{"compound": "Ga4PAs2Sb", "space_group": "R3m", "method": "MACE-MPA-0 (machine-learned potential)", "unit cell volume (hexagonal axes) [Å³]": 585.0, "number of formula units Z": 3, "volume per atom [Å³]": 24.38}
{"compound": "ordered In0.75Ga0.25As0.5Sb0.5", "space_group": "#25", "method": "DFT (PBEsol)", "unit-cell volume (8 atoms) [Å³]": 239.0}